formula; symmetry; method; theoretical maximum energy product [kJ/m³]; spin magnetization [T]
NbFeNi₂; P4/mmm, tetragonal; r²SCAN+SOC; 9; 0.22